{"compound": "SrAlGe (strontium aluminum germanide)", "space_group": "P-6m2", "method": "r²SCAN", "free-carrier plasma frequency [eV]": 4.07, "Fermi-surface rms average of vF [×10⁵ m/s]": 6.39, "interconnect figure of merit ρλ [×10⁻¹⁶ Ω m²]": 19.6, "lowest plasma frequency ωp [eV]": 3.40, "maximum plasma energy ħω_p [eV]": 4.36, "ρλ along the most favorable axis [×10⁻¹⁶ Ω m²]": 17.3}
{"compound": "PaPuS4", "space_group": "P4/mmm", "method": "r²SCAN", "μ0M [T]": 0.42, "spin polarisation P(EF) [%]": 100}
{"compound": "RbKHfS3 (rubidium potassium hafnium sulfide)", "space_group": "C2/c", "method": "r2SCAN+rVV10", "number of 4p electrons per rubidium atom in filled states": 6.0, "barycentre of the filled part of the Rb 4p band referenced to the valence band edge Ev [eV]": -10.38, "number of 3p electrons per potassium atom in filled states": 6.0, "barycentre of the filled part of the K 3p band referenced to the valence band edge Ev [eV]": -12.91, "number of 5d electrons per hafnium atom in filled states": 2.6, "number of 3p electrons per sulfur atom in filled states": 4.9}
{"compound": "stannite Cu2ZnGeS4", "space_group": "I-42m", "method": "r²SCAN", "high-frequency dielectric constant ε∞": 8.12, "ε_ionic": 2.34, "n": 2.85, "optical birefringence": 0.153, "reflectivity below the band gap": 0.231, "high-frequency polarizability α∞ [Å³ per formula unit]": 24.9, "experiment": "Cu2ZnGeS4 (phase not stated): electronic permittivity 6.3 (Sellmeier extrapolation to infinite wavelength, spectroscopic ellipsometry), refractive index 2.65 (at 886 nm, at photon energy 1.4 eV)"}
{"compound": "LaPSe4", "space_group": "P2_1/m", "method": "r2SCAN+rVV10", "incompressibility [GPa]": 22}
{"compound": "D023 ZrAl3", "space_group": "I4/mmm", "method": "r²SCAN", "abs. cross section per particle volume (small sphere in water, 400–700 nm) [μm²/μm³]": 11, "abs. cross section per particle volume (small sphere in water, 700–1350 nm) [μm²/μm³]": 4.1}
{"compound": "rock-salt NaH", "method": "HSE", "calculated direct gap Eg^dir [eV]": 5.77}
{"compound": "La3NTe3", "space_group": "P2_1/c", "method": "r2SCAN+rVV10", "energy above the convex hull [meV per atom]": 29, "E_coh [eV atom⁻¹]": 5.45, "density ρ [g/cm^3]": 5.99, "SOC-corrected formation energy [eV atom⁻¹]": -1.878}
{"compound": "Na2WO4", "space_group": "Fd-3m", "method": "HSE", "net magnetic moment μ [μ_B/atom]": 0.00}
{"compound": "CaVB4 (calcium vanadium boride)", "space_group": "P6/mmm", "method": "r²SCAN", "Ca 3d partial density of states at the Fermi level per eV per Ca atom": 0.70, "V 3d partial density of states at the Fermi level per eV per V atom": 1.03, "B 2p partial density of states at the Fermi level per eV per B atom": 0.12}
{"compound": "Cs2NaNbOF5", "space_group": "I4mm", "system": "+1% uniaxial strain along [110], other dimensions held", "method": "r²SCAN", "average nearest-neighbour interatomic distance [Å]": 2.263, "distance from oxygen to the closest atom in its first coordination shell [Å]": 1.777, "maximum distance from O to its first-shell neighbors [Å]": 1.777}
{"compound": "Na2TbInCl6 (sodium terbium indium chloride)", "space_group": "R3", "method": "r2SCAN+rVV10", "shortest Tb–Cl distance [Å]": 2.65, "shortest Na–Cl distance [Å]": 2.72, "shortest In–Cl distance [Å]": 3.03}
{"compound": "ZrSnPtS6", "space_group": "P3m1", "system": "+1.5% shear strain between [1-100] and [0001]", "method": "r2SCAN+D3(BJ)", "lowest optical-branch frequency at the BZ center (negative for an imaginary mode) [cm^-1]": 22.46}
{"compound": "Ba2SrOsO6 (barium strontium osmium oxide)", "space_group": "I4/m", "method": "r²SCAN", "mean Os spin magnetic moment including the spin polarization it induces [Bohr magnetons]": 1.89}
{"compound": "Ba2VO4Cl", "space_group": "Pbcm", "method": "r²SCAN", "number of 3p electrons per chlorine atom in filled states": 5.8, "barycentre of the filled part of the Cl 3p band referenced to the valence band edge Ev [eV]": -0.93}
{"compound": "LaTeS", "space_group": "P4/nmm", "method": "r2SCAN+rVV10", "La 5d partial density of states at the Fermi level per eV per La atom": 0.20, "La 4f partial density of states at the Fermi level per eV per La atom": 0.084, "Te 5s partial density of states at the Fermi level per eV per Te atom": 0.025, "Te 5p partial density of states at the Fermi level per eV per Te atom": 0.32, "S 3p partial density of states at the Fermi level per eV per S atom": 0.020}
{"compound": "Ba2NiSb2 (barium nickel antimonide)", "space_group": "Ibam", "method": "r2SCAN+rVV10", "Fermi-level DOS including spin-orbit effects [per eV per atom]": 0.84}
{"compound": "K2PdBr4 (potassium palladium bromide)", "space_group": "I4/mmm", "method": "GGA-PBEsol", "lowest optical-branch frequency at the BZ center (negative for an imaginary mode) [cm^-1]": 38.78, "direction-averaged optical dielectric constant": 3.243, "orientationally averaged refractive index in the long-wavelength limit": 1.801}
{"compound": "Y3ScO6 (yttrium scandium oxide)", "space_group": "R-3", "method": "HSE", "calculated widest DOS gap near the Fermi level EF [eV]": 6.228, "calculated energy gap between occupied and unoccupied states [eV]": 6.228}
{"compound": "HfRh3 on AlAs(110)", "method": "r2SCAN with HSE06 band edges", "remark": "this method failed its lab check", "φBn [eV]": 0.98, "φBp [eV]": 1.01}
{"compound": "Pb4ZrTi3O12 (lead zirconium titanium oxide)", "space_group": "I4mm", "system": "Pb 4f XPS peak, reference: lead, in space group 225", "method": "r²SCAN", "binding energy relative to the valence band maximum [eV]": 136.67, "XPS chemical shift [eV]": -0.23, "initial-state contribution to the core-level shift [eV]": -1.77, "final-state part of the XPS binding energy shift [eV]": 1.54}
{"compound": "Tb4Fe3B6 (terbium iron boride)", "space_group": "C2/m", "method": "r²SCAN", "C11 [GPa]": 283, "C12 [GPa]": 38.5, "C13 [GPa]": 38.4, "C22 [GPa]": 283, "C23 [GPa]": 24.8, "C33 [GPa]": 178}
{"compound": "CrSiF6", "space_group": "P-1", "system": "at 600 K", "method": "r2SCAN+U", "median speed of heat-carrying phonons along the highest-κ direction [km s⁻¹]": 2.4, "median lifetime of heat-carrying phonons along the direction of highest thermal conductivity [ps]": 1.2}
{"compound": "Sr(ClO3)2", "space_group": "Fdd2", "system": "free holes", "method": "r2SCAN + SOC", "remark": "The holes are so heavy that they may hop rather than move in bands, which the calculation assumes", "300 K Seebeck coefficient when doped to 1e+18 carriers per cubic centimeter [uV/K]": 782, "300 K Seebeck coefficient when doped to 1e+19 carriers per cubic centimeter [uV/K]": 584, "300 K Seebeck coefficient when doped to 1e+20 carriers per cubic centimeter [uV/K]": 386, "300 K Seebeck coefficient when doped to 1e+21 carriers per cubic centimeter [uV/K]": 194}